Calculated properties

compound  symmetry  functional  result
BaMg₂Ag₂In₂  R-3m, No. 166  DFT (r2SCAN)  energy above hull 94 meV/atom; cohesive energy 2.59 eV/atom; states at Fermi level 0.35 per eV per atom; unenhanced Sommerfeld coefficient 5.81 mJ/(mol K²); density 5.73 g/cm³
Mn₂CrGe  Fm-3m, No. 225  DFT (r2SCAN)  energy above hull 68 meV/atom; cohesive energy 3.52 eV/atom; states at Fermi level 0.59 per eV per atom; unenhanced Sommerfeld coefficient 5.52 mJ/(mol K²); density 6.65 g/cm³
Ca₂Ru₂Ga₂C  C2/m, No. 12  DFT (r2SCAN)  energy above hull 0.0 meV/atom; cohesive energy 4.72 eV/atom; states at Fermi level 0.58 per eV per atom; unenhanced Sommerfeld coefficient 9.52 mJ/(mol K²); density 5.59 g/cm³
NbPd₂Pt  Pmmn, No. 59  DFT (r2SCAN)  energy above hull 6 meV/atom; cohesive energy 5.63 eV/atom; states at Fermi level 0.54 per eV per atom; unenhanced Sommerfeld coefficient 5.12 mJ/(mol K²); density 13.47 g/cm³; formation energy with spin-orbit coupling -0.548 eV/atom
ordered Ba₀.₅Sr₀.₅InSn  P6₃/mmc, No. 194  DFT (r2SCAN)  energy above hull 0.0 meV/atom; cohesive energy 3.21 eV/atom; states at Fermi level 0.11 per eV per atom; unenhanced Sommerfeld coefficient 0.78 mJ/(mol K²); density 5.79 g/cm³; formation energy with spin-orbit coupling -0.687 eV/atom
NbWTe₄  Cm, No. 8  r2SCAN+rVV10  energy above hull 18 meV/atom; cohesive energy 4.51 eV/atom; states at Fermi level 0.38 per eV per atom; unenhanced Sommerfeld coefficient 5.40 mJ/(mol K²); density 8.34 g/cm³; formation energy with spin-orbit coupling -0.304 eV/atom
Mg3RuRh2Ga3  P-62m  DFT (r2SCAN)  energy above hull 72 meV/atom; cohesive energy 3.87 eV/atom; states at Fermi level 0.37 per eV per atom; unenhanced Sommerfeld coefficient 7.74 mJ/(mol K²); density 7.02 g/cm³
Sr3ScV2O9  P-3m1  r2SCAN+U  energy above hull 50 meV/atom; states at Fermi level 0.17 per eV per atom; unenhanced Sommerfeld coefficient 6.1 mJ/(mol K²); density 5.14 g/cm³
BaNi₂Sn  R-3m, No. 166  DFT (r2SCAN)  energy above hull 122 meV/atom; cohesive energy 3.95 eV/atom; states at Fermi level 0.75 per eV per atom; unenhanced Sommerfeld coefficient 7.08 mJ/(mol K²); density 6.67 g/cm³; formation energy with spin-orbit coupling -0.303 eV/atom
SrNbIr₂Al  I-4m2, No. 119  DFT (r2SCAN)  energy above hull 55 meV/atom; cohesive energy 5.86 eV/atom; states at Fermi level 0.83 per eV per atom; unenhanced Sommerfeld coefficient 9.80 mJ/(mol K²); density 9.80 g/cm³; formation energy with spin-orbit coupling -0.643 eV/atom
CaAg₃Ni₄O₁₂  Im-3, No. 204  r2SCAN+U  energy above hull 46 meV/atom; states at Fermi level 0.20 per eV per atom; unenhanced Sommerfeld coefficient 9.2 mJ/(mol K²); density 6.60 g/cm³
Pd₅AlTe  P4/mmm, No. 123  DFT (r2SCAN)  energy above hull 13 meV/atom; cohesive energy 4.27 eV/atom; states at Fermi level 0.46 per eV per atom; unenhanced Sommerfeld coefficient 7.63 mJ/(mol K²); density 9.75 g/cm³; formation energy with spin-orbit coupling -0.500 eV/atom
La3Ag3In8  Immm  DFT (r2SCAN)  energy above hull 1 meV/atom; cohesive energy 3.32 eV/atom; states at Fermi level 0.22 per eV per atom; unenhanced Sommerfeld coefficient 7.3 mJ/(mol K²); density 7.86 g/cm³
Ru₃Pt₅  P4/mmm, No. 123  DFT (r2SCAN)  energy above hull 51 meV/atom; cohesive energy 5.89 eV/atom; states at Fermi level 1.19 per eV per atom; unenhanced Sommerfeld coefficient 22.48 mJ/(mol K²); density 18.15 g/cm³; formation energy with spin-orbit coupling 0.024 eV/atom
FePt4CuGa2  P4/mmm  DFT (r2SCAN)  energy above hull 49 meV/atom; cohesive energy 5.09 eV/atom; states at Fermi level 0.36 per eV per atom; unenhanced Sommerfeld coefficient 6.72 mJ/(mol K²); density 15.19 g/cm³; formation energy with spin-orbit coupling -0.445 eV/atom
Ba3MnAmS6  R-3c  r2SCAN+rVV10  energy above hull 0.0 meV/atom; cohesive energy 4.89 eV/atom; states at Fermi level 0.32 per eV per atom; unenhanced Sommerfeld coefficient 8.2 mJ/(mol K²); density 5.29 g/cm³; formation energy with spin-orbit coupling -2.059 eV/atom
Ni₃Pt₂Cu₂  C2/m, No. 12  DFT (r2SCAN)  energy above hull 68 meV/atom; cohesive energy 4.78 eV/atom; states at Fermi level 0.93 per eV per atom; unenhanced Sommerfeld coefficient 15.33 mJ/(mol K²); density 13.35 g/cm³; formation energy with spin-orbit coupling -0.053 eV/atom
Hf₂TaInC₂  P6₃/mmc, No. 194  DFT (r2SCAN)  energy above hull 3 meV/atom; cohesive energy 7.21 eV/atom; states at Fermi level 0.23 per eV per atom; unenhanced Sommerfeld coefficient 3.30 mJ/(mol K²); density 12.28 g/cm³; formation energy with spin-orbit coupling -0.827 eV/atom
LiPu₂Cl₆  P2₁/c, No. 14  r2SCAN+rVV10  energy above hull 13 meV/atom; cohesive energy 4.29 eV/atom; states at Fermi level 0.96 per eV per atom; unenhanced Sommerfeld coefficient 20.25 mJ/(mol K²); density 5.70 g/cm³; formation energy with spin-orbit coupling -2.356 eV/atom
YAgZn₁₁  C2/m, No. 12  DFT (r2SCAN)  energy above hull 28 meV/atom; cohesive energy 1.98 eV/atom; states at Fermi level 0.24 per eV per atom; unenhanced Sommerfeld coefficient 7.5 mJ/(mol K²); density 7.56 g/cm³
Ba5InGe2  I4/mcm  DFT (r2SCAN)  energy above hull 32 meV/atom; cohesive energy 3.14 eV/atom; states at Fermi level 0.42 per eV per atom; unenhanced Sommerfeld coefficient 7.92 mJ/(mol K²); density 4.76 g/cm³
LiRh₂Si₂  P4/mbm, No. 127  DFT (r2SCAN)  energy above hull 2 meV/atom; cohesive energy 5.14 eV/atom; states at Fermi level 0.21 per eV per atom; unenhanced Sommerfeld coefficient 2.45 mJ/(mol K²); density 6.68 g/cm³
Ba₂BiZnO₅  Cmc2₁, No. 36  DFT (r2SCAN)  energy above hull 101 meV/atom; cohesive energy 4.46 eV/atom; states at Fermi level 0.16 per eV per atom; unenhanced Sommerfeld coefficient 3.33 mJ/(mol K²); density 6.98 g/cm³; formation energy with spin-orbit coupling -1.961 eV/atom
ScMg₃Ag  C2/m, No. 12  DFT (r2SCAN)  energy above hull 91 meV/atom; cohesive energy 2.44 eV/atom; states at Fermi level 0.63 per eV per atom; unenhanced Sommerfeld coefficient 7.40 mJ/(mol K²); density 3.52 g/cm³